With r2SCAN+rVV10, we obtain for Ni(001) deposited on LiYF4(112) (remark: this method failed a lab check: a work of adhesion's change between two substrates) a separation work of 0.70 J/m2, a min(W_sep, 2γ_metal) of 0.70 J/m2 and a contact angle of 139 deg.
With r2SCAN, we obtain for a (110)-oriented Co7Ni surface [Fm-3m] (terminated by Co3Ni over 4 Co and, on the other side, terminated by 4 Co over Co3Ni) an average surface energy of 2.66 J/m2 and a mean tensile surface stress τ (in-plane average) of 1.3 N/m.
Calculations on PdCu5Al6 [Cmmm] with r2SCAN yield a Cu–Al nearest-neighbor distance of 2.54 angstrom and a Pd–Al nearest-neighbor distance of 2.60 angstrom.
Calculations on electron carriers in orthorhombic RuTe2 with r2SCAN+SOC (remark: The undoped crystal's own electrons and holes change the coefficient by 10 μV/K or more up to 10¹⁹ per cm³ at 600 K and up to 10¹⁹ at 900 K, and the second set's often at heavier doping and lower temperature too. Those values, of which some even have their sign reversed, hang on the gap, and on giving electrons and holes the same relaxation time. r2SCAN usually makes a gap too narrow. HSE06 gives these bands a gap of 0.97 eV) yield a Seebeck coefficient at 600 K and a carrier concentration of 1e+18 cm⁻³ of -188 μV/K, a Seebeck coefficient at 600 K and a carrier concentration of 1e+19 cm⁻³ of -444 μV/K, a Seebeck coefficient at 600 K and a carrier concentration of 1e+20 cm⁻³ of -272 μV/K and a Seebeck coefficient at 600 K and a carrier concentration of 1e+21 cm⁻³ of -133 μV/K.
Calculations on PbSnSSe [P2/m] with PBEsol yield a lowest optical phonon frequency at Γ (imaginary shown as negative) of -49.84 cm^-1.
With PBEsol, we obtain for RbY3Zr2O9 [P2_1/m] a ΔEf of -3.3 eV/atom.
Calculations on Li2CuSb [F-43m] with r2SCAN yield an E(VB) − E(VB−1) of 0.00 eV.
With r2SCAN+rVV10, we obtain for ZnSnAs2(110) with a Pd3Sn(110) overlayer (remark: this method failed a lab check: work of separation) an ideal work of separation (W_sep) of 2.41 J/m2.
With PBEsol, we obtain for Ni2PdSi2 [P4/mbm] a bulk modulus B of 207 GPa.
Calculations on C4H18Cl4MnN8O4 [P2_1/c] with r2SCAN+rVV10 yield an energy above the ground-state hull of 44 meV/atom, an energy of cohesion of 4.08 eV/atom and a crystallographic density Dx of 1.84 g/cm3.
With r2SCAN+rVV10 with HSE06 band edges, we obtain for RbLaSe2(10-14)/Ca2Ge(100) a VBO (film relative to the substrate) of -2.58 eV and a CBO (film relative to the substrate) of -0.400 eV.
With PBEsol, we obtain for Hg5SnSe4Te2 [Pmm2] a near-Fermi-level density of states (DOS, window half-width ≈ 0.4 eV) of 0.476 states/eV per atom.